Calculated properties

NiAgF4 (space group Cmmm) by PBEsol -> unit cell volume 153.0 Å³, number of atoms in the cell 12
Ti$_3$Ga$_4$ (space group I4/mmm) by r2SCAN -> unit cell volume 223.7 Å³, number of formula units Z 2
magnesium telluride (space group Cmc2$_1$) by HSE06 -> volume of the unit cell 269.5 Å³, number of formula units Z 4
RuW$_5$N$_6$ (space group I4/mmm) by r2SCAN -> volume of the unit cell (24 atoms) 272.4 Å³, volume per atom 11.35 Å³
C9H8BrNS (space group P-1) by r²SCAN+D3(BJ) (remark: doubtful: the cell's symmetry or starting geometry may have kept it from a lower structure) -> unit cell volume 459.3 Å³, number of atoms in the cell 40
Zn$_2$GeSiSb$_4$ (space group I$\bar{4}$2m) by HSE06 -> unit cell volume 449.3 Å³, number of atoms in the cell 16
NaScSe$_2$ (space group P$\bar{3}$m1) by SevenNet-0 (machine-learned potential) -> volume of the unit cell 94.39 Å³, number of formula units Z 1, volume per atom 23.60 Å³
hexagonal close-packed aluminum by PBE -> volume of the unit cell (2 atoms) 33.25 Å³
RbAgPbF$_6$ (space group P312) by HSE06 -> volume of the unit cell (Z = 1) 191.2 Å³
Ba2PtNiSb2 (space group P-6m2) by MACE-MPA-0 (machine-learned potential) -> unit cell volume (6 atoms) 176.4 Å³, volume per atom 29.41 Å³
LiYAuAl (space group F$\bar{4}$3m) by r2SCAN -> cell volume 295.8 Å³, number of formula units Z 4
PbFCl-type barium chloride fluoride by HSE06+D3 -> cell volume 135.8 Å³, number of atoms in the cell 6
ordered Ge$_{0.5}$Si$_{0.5}$O$_2$ (space group Cmmm) by r2SCAN -> volume of the conventional unit cell (12 atoms) 102.3 Å³
ScAl$_3$C$_3$ (space group P6$_3$/mmc) by r2SCAN -> conventional cell volume (14 atoms) 162.1 Å³
TaSi$_3$C$_4$ (space group P3m1) by PBE -> volume of the unit cell 182.9 Å³, number of formula units Z 2
LaPt$_4$Al$_3$ (space group R$\bar{3}$m) by SG4 -> unit cell volume (hexagonal axes, 24 atoms) 415.8 Å³
InGa3SeS3 (space group P3m1) by optB88-vdW -> unit cell volume (8 atoms) 196.9 Å³, volume per atom 24.62 Å³
Na$_2$Ba$_5$In$_8$Se$_5$ (space group I4/mmm) by r2SCAN -> conventional cell volume (Z = 2) 1288 Å³, volume per atom 32.20 Å³
LaAcUO6 (space group P3m1) by r2SCAN -> unit-cell volume (Z = 1) 134.7 Å³
MgC2 (space group I4/mmm) by r2SCAN -> cell volume 72.89 Å³, number of atoms in the cell 6
CsErZnSe3 (space group Cmcm) by optB86b-vdW -> cell volume V 698.4 Å³, number of atoms in the cell 24, volume per atom 29.10 Å³
MnS2 (space group Fmm2) by r²SCAN+D3(BJ) -> unit cell volume (Z = 4) 219.3 Å³
Ag2CoIrTe4 (space group No. 10) by r2SCAN -> conventional cell volume 211.4 Å³, number of formula units Z 1
BaNiSn$_2$ (space group Cmcm) by HISS -> cell volume (Z = 4) 411.6 Å³